Calculated properties

MACE-MPA-0 (machine-learned potential) gives a neutral Cu-on-Ag antisite (site 1 of 3) in AgCu2 (Cm) (36-atom cell, Cu-rich) a defect formation energy of 0.32 eV.

r²SCAN+D4+SOC predicts that a neutral Au-site vacancy (V_Au) (next to 6 Au and 8 Rb) in Au3 Fr1 Rb2 (P4/mmm) (24-atom cell, from the pure elements) has a defect formation energy of 0.20 eV.

HSE06 hybrid DFT gives a neutral Al vacancy (next to 4 N) in Ga3Al3N5P (Cm) (36-atom cell, from the pure elements) (remark: doubtful: it includes the strain energy of another functional's geometry) a defect formation energy of 8.29 eV.

r2SCAN meta-GGA gives a neutral Zn-site vacancy (V_Zn) in ordered Cd₀.₂₅Zn₀.₇₅O (P3m1) (site 1b at 1/3 2/3 0.26, Zn-rich) a defect formation energy of 5.54 eV.

optPBE-vdW predicts that a neutral Se-site vacancy (V_Se) (next to 4 In and 2 Sn) in In1 Se4 Sn3 (P4/mmm) (32-atom cell, from the pure elements) (remark: doubtful: it includes the strain energy of another functional's geometry) has a defect formation energy of 1.37 eV.

r²SCAN+SOC gives a neutral Te-on-Ge antisite in La4GePTe2 (P2/m) (32-atom cell, from the pure elements) (remark: doubtful: it includes the strain energy of another functional's geometry) a defect formation energy of -1.36 eV.

r2SCAN meta-GGA predicts that a neutral S vacancy (6-fold site) in LiSbS2 (R-3) (48-atom cell, from the pure elements) has a defect formation energy of 1.67 eV.

r2SCAN meta-GGA predicts that a neutral Sr-site vacancy (V_Sr) in scheelite-type SrMoO₄ (Sr-rich) has a defect formation energy of 11.55 eV.